{"compound": "cubic SnTe", "method": "N12", "conventional cell volume (8 atoms) [Å³]": 251.6}
{"compound": "Al6C3N2", "space_group": "R-3m", "method": "MACE-MPA-0 (machine-learned potential)", "volume of the conventional unit cell (hexagonal axes) [Å³]": 380.6, "number of atoms in the cell": 33}
{"compound": "wurtzite SiC", "method": "r2SCAN+D4", "volume of the unit cell (4 atoms) [Å³]": 41.02}
{"compound": "ScAl3As4S16", "space_group": "I-4", "method": "r2SCAN+D3(BJ)-ATM", "conventional cell volume [Å³]": 1158, "number of formula units Z": 2}
{"compound": "cubic CoO", "space_group": "Fm-3m", "method": "revTPSS", "unit cell volume (8 atoms) [Å³]": 75.44}
{"compound": "AgIBr", "space_group": "Cm", "method": "LDA", "cell volume [Å³]": 169.2, "number of formula units Z": 2, "volume per atom [Å³]": 28.20}
{"compound": "Pd3Au3Cu3InSn2", "space_group": "P-1", "method": "PBEsol", "unit-cell volume [Å³]": 190.2, "number of formula units Z": 1}
{"compound": "LuInSi2O7", "space_group": "C2", "method": "r2SCAN", "unit cell volume [Å³]": 269.6, "number of formula units Z": 2, "volume per atom [Å³]": 12.25}
{"compound": "Sc8OsAu2", "space_group": "C2/m", "method": "r2SCAN", "unit cell volume [Å³]": 464.9, "number of formula units Z": 2}
{"compound": "TaAl", "space_group": "R-3m", "method": "PET-OMat-S (machine-learned potential)", "unit cell volume (hexagonal axes, Z = 3) [Å³]": 104.4, "volume per atom [Å³]": 17.40}
{"compound": "Pd2P", "space_group": "Cmc21", "method": "PBEsol", "volume of the unit cell [Å³]": 340.8, "number of atoms in the cell": 24}
{"compound": "Cr4Ga", "space_group": "I4/m", "method": "MACE-MPA-0 (machine-learned potential)", "unit cell volume [Å³]": 123.5, "number of atoms in the cell": 10, "volume per atom [Å³]": 12.35}
{"compound": "C22H16N2O12", "space_group": "P-1", "method": "r2SCAN+rVV10", "unit-cell volume (Z = 1) [Å³]": 474.8}
{"compound": "Mg2PbZnSe4", "space_group": "I-42m", "method": "PBEsol+U", "unit-cell volume [Å³]": 439.0, "number of formula units Z": 2}
{"compound": "MoGaGe", "space_group": "P3212", "method": "r2SCAN", "unit-cell volume [Å³]": 135.4, "number of atoms in the cell": 9}
{"compound": "BaFeTeO6", "space_group": "C2/c", "method": "r2SCAN+U", "unit cell volume (36 atoms) [Å³]": 537.8, "volume per atom [Å³]": 14.94}